Computed values

compound  symmetry  system  functional  result
(100)-oriented orthorhombic InNi₂Zr₂ surface  Cmmm, orthorhombic  7.8 Å thick film  HSE06  work function Φ 3.87 eV
Hf2Ni4Cu  C2/m  -  r²SCAN  atomic volume 13.4 Å3/atom